Simulation summary

Crystal & Theory & log₁₀ of the oxide selectivity S_oxide \\
\hline
SiHMe(N1CCC1)2, 150 °C & B3LYP-D3(BJ) saddle energies with OrbMol vibrations in transition-state theory & 9.83 \\
(Me2N)3SiMe at a process temperature of 260 °C & B3LYP-D3(BJ) energies with OrbMol vibrations in transition-state theory & 9.79 \\